## Eu3 S6 U1 in R-3
r2SCAN+rVV10 results
volume of the conventional unit cell (hexagonal axes, Z = 6): 1649 Å³

## Au1 In2 La3 Mg1 Pt2 in Amm2
r2SCAN results
volume of the conventional unit cell (18 atoms): 437.4 Å³
volume per atom: 24.30 Å³

## vacancy-ordered double perovskite Cs2ZrBr6 in Fm-3m
LAK results
volume of the conventional unit cell: 1307 Å³
number of atoms in the cell: 36

## Cr1 F6 Tl1 in R-3
HISS results
volume of the conventional unit cell (hexagonal axes): 347.8 Å³
number of atoms in the cell: 24
volume per atom: 14.49 Å³

## Ga1 I2 In1 Se2 in P1
rVV10 results
volume of the conventional unit cell: 201.1 Å³
number of formula units Z: 1
volume per atom: 33.51 Å³

## Ag1 Hg1 Pd2 in Fm-3m
LDA results
volume of the conventional unit cell (Z = 4): 252.6 Å³
volume per atom: 15.79 Å³

## Mo8 Ti1 in I4/mmm
r2SCAN results
volume of the conventional unit cell (18 atoms): 281.4 Å³

## Ag1 Au1 Cs2 Se2 in P-6m2
PBEsol results
volume of the conventional unit cell (Z = 1): 186.1 Å³

## 211 MAX phase Cr2AlC
r2SCAN results
volume of the conventional unit cell: 90.16 Å³
number of formula units Z: 2
volume per atom: 11.27 Å³

## Co14 La2 Zn3 in R3m
r2SCAN results
volume of the conventional unit cell (hexagonal axes): 777.5 Å³
number of atoms in the cell: 57

## O6 Rb1 Se1 Ta1 in P2_1/m
r2SCAN results
volume of the conventional unit cell (18 atoms): 302.9 Å³
volume per atom: 16.83 Å³

## NbAu2 in I4/mmm
PBEsol results
volume of the conventional unit cell (Z = 2): 102.1 Å³

## Al1 Cs1 Sb2 Zn1 in I-4m2
r2SCAN results
volume of the conventional unit cell: 314.7 Å³
number of atoms in the cell: 10
volume per atom: 31.47 Å³

## Pd1 Rb2 S1 Se1 in Imm2
r2SCAN results
volume of the conventional unit cell: 280.5 Å³
number of formula units Z: 2

## Ag1 Au3 Pd3 in P6_3/m
PET-OMat-S (machine-learned potential) results
volume of the conventional unit cell (Z = 2): 235.0 Å³
volume per atom: 16.79 Å³

## S8 V5 in C2/m
PBEsol results
volume of the conventional unit cell: 403.3 Å³
number of formula units Z: 2